DFT results

We ran r2SCAN on Ta2Rh2Pt (space group #12) and found that its interband ε2 at 3 eV is 22 and its interband ε2 at 5 eV is 12.
We ran r2SCAN+rVV10 on amorphous Sn5Se95 (at.%) (remark: a learned potential made the glass) and found that its electronic contribution to the dielectric constant is 7.84 and its relative permittivity εr (static) is 10.7.
We ran r2SCAN+rVV10 on amorphous HfO2–TiO2–La2O3 (63.3 mol% HfO2, 25.6 mol% TiO2, 11.1 mol% La2O3) (remark: a learned potential made the glass) and found that its 300 K min. thermal conductivity (Cahill-Pohl) is 0.90 W m⁻¹ K⁻¹, its Cahill–Pohl κ_min in the high-temperature limit is 1.0 W m⁻¹ K⁻¹, its compressional wave velocity is 4.93 km/s and its shear wave speed is 2.50 km/s.
We ran r2SCAN on TiRh4Zn2In (space group #123) and found that its reflectivity (450 nm) is 55 %, its reflectivity (550 nm) is 54 %, its reflectivity (633 nm) is 54 % and its reflectivity (650 nm) is 55 %.
We ran r2SCAN, against HSE06's band edges on B substituting for C (BC) in 8H-SiC and found that its donor transition level below the conduction band minimum is 2.28 eV, its ionisation energy of the defect's deepest level with respect to the closer band edge is 0.90 eV, its acceptor ionisation energy (EA − EV) is 0.90 eV, its classical capture barrier is 1.55 eV and its photon energy at the acceptor emission maximum is 1.43 eV.
When electrons in CdSiN2 (space group I-42d) is calculated with HSE06 with spin–orbit coupling, the thermopower S with 1e+18 carriers/cm³ at 600 K is -443 uV/K, the thermopower S with 1e+19 carriers/cm³ at 600 K is -250 uV/K and the thermopower S with 1e+20 carriers/cm³ at 600 K is -92 uV/K.
When a (001) slab of CuPtPSe2 (space group #36) (terminated by 2 Se over Pt and, on the other side, terminated by P over Cu) is calculated with r2SCAN, the mean surface excess energy per unit area is 0.75 J m⁻² and the azimuthally averaged mean surface stress (tensile > 0) is 0.8 N/m.
We ran r2SCAN on ThNiCd (space group #63) and found that its volume-specific absorption cross-section σ_abs/V of a small sphere in H₂O (400–700 nm) is 15 μm²/μm³ and its volume-specific absorption cross-section σ_abs/V of a small sphere in H₂O (700–1350 nm) is 4.3 μm²/μm³.
We ran r2SCAN on Au7Al5 (space group #12) and found that its reflectivity (450 nm) is 65 %, its reflectivity (550 nm) is 67 %, its reflectivity (633 nm) is 67 % and its reflectivity (650 nm) is 67 %.
When a (20-1) slab of LiCeP4O12 (space group #15) (terminated by O over O and P, from the bulk band edges) is calculated with r2SCAN+U, the conduction band minimum below the vacuum level is 4.73 eV.
When LaY3Sc4O12 (space group #6) is calculated with r2SCAN, the EFG Vzz (La) is -13.8 ×10²¹ V/m², the asymmetry parameter of the electric field gradient at La is 0.31, the La NQCC (absolute value) is 68.7 MHz and the position of the highest-frequency peak in the lanthanum NQR spectrum is 14.6 MHz.
When Na2MnSnI6 (space group R3) is calculated with r2SCAN+U+rVV10, the atomic volume is 36.4 Å^3/atom.